Computed values

Compound, Space group, Theory, Result
SnSe3, "P2_1/m, monoclinic", r2SCAN, cell volume V 230.1 Å³; number of formula units Z 2
C6H6In2F2O4, "P-1, triclinic", HSE06+D3, cell volume V 225.7 Å³; number of formula units Z 1; volume per atom 11.28 Å³
PtRu6Nb5, "Immm, orthorhombic", r2SCAN, cell volume V 374.0 Å³; number of formula units Z 2; volume per atom 15.58 Å³
Al3Ga3Zn5, "R3m, rhombohedral", r2SCAN, cell volume V (hexagonal axes) 518.8 Å³; number of formula units Z 3
V6Ni16As7, Fm-3m, PBE, cell volume V 1440 Å³; number of atoms in the cell 116; volume per atom 12.41 Å³
ZnCdBeSe3, "P3m1, trigonal", MACE-MPA-0 (machine-learned potential), cell volume V 141.2 Å³; number of atoms in the cell 6
strontium dioxide, "I4/mmm, tetragonal", SevenNet-0 (machine-learned potential), cell volume V (Z = 2) 87.04 Å³
CdMg4O5, "Immm, orthorhombic", SevenNet-l3i5+D3(BJ) (machine-learned potential), cell volume V 204.8 Å³; number of formula units Z 2; volume per atom 10.24 Å³
Al4C2SSe, "I-4, tetragonal", optB88-vdW, cell volume V 257.2 Å³; number of atoms in the cell 16
Zn2AuEuGe, "Fmm2, orthorhombic", PBEsol, cell volume V (20 atoms) 384.4 Å³
ThCeO4, "P4/mmm, tetragonal", PBEsol, cell volume V 82.32 Å³; number of atoms in the cell 6
Al2NiPt3Y2, "P3m1, trigonal", r2SCAN, cell volume V 145.2 Å³; number of atoms in the cell 8; volume per atom 18.15 Å³
Ni6CoMn, "Pmm2, orthorhombic", PBEsol, cell volume V 84.83 Å³; number of formula units Z 1
Ga2La4O9, "P2_1/c, monoclinic", r2SCAN, cell volume V (Z = 4) 980.4 Å³; volume per atom 16.34 Å³
Pd3S, Cmcm, HISS, cell volume V 249.7 Å³; number of formula units Z 4
SnSb3, "R-3m, rhombohedral", r2SCAN, cell volume V (hexagonal axes) 736.3 Å³; number of formula units Z 6